Simulation summary

We ran PET-OMat-S+D3(BJ) (machine-learned potential) on Zn5S2Te3 in Imm2, orthorhombic and found that its conventional cell volume is 487.7 Å³ and its number of atoms in the cell is 20.
When BiFeO3 in Pc is calculated with r²SCAN+U, the unit cell volume (10 atoms) is 139.4 Å³ and the volume per atom is 13.94 Å³.
When YScSi in I4/mmm is calculated with DFT-r2SCAN, the volume of the conventional unit cell is 274.9 Å³ and the number of atoms in the cell is 12.
We ran TPSS on MgTi2B6 in P6/mmm, hexagonal and found that its unit cell volume (9 atoms) is 78.66 Å³.
We ran DFT-r2SCAN on Ti2AlGe3 in Amm2, orthorhombic and found that its volume of the unit cell is 189.8 Å³ and its number of atoms in the cell is 12.
When Mg4As2O9 in P-3 is calculated with SevenNet-0 (machine-learned potential), the conventional cell volume is 305.9 Å³, the number of formula units Z is 2 and the volume per atom is 10.20 Å³.
When Ba3Bi4O12 in P4/mmm is calculated with DFT-r2SCAN, the cell volume V (19 atoms) is 313.1 Å³.
When YAu2Ga2 in I4/mmm, tetragonal is calculated with r²SCAN+SOC, the cell volume is 195.7 Å³ and the number of formula units Z is 2.
When ScMg7 in P-43m, cubic is calculated with DFT-r2SCAN, the unit cell volume is 729.3 Å³ and the number of atoms in the cell is 32.
When VMnAl2 in P4/mmm, tetragonal is calculated with DFT-PBEsol, the volume of the unit cell is 53.43 Å³ and the number of formula units Z is 1.
We ran DFT-PBEsol on HfVO4 in Pc and found that its volume of the conventional unit cell (Z = 2) is 124.5 Å³ and its volume per atom is 10.37 Å³.
When TaVO5 in P2_1/m, monoclinic is calculated with PBEsol+U, the unit cell volume (14 atoms) is 179.9 Å³.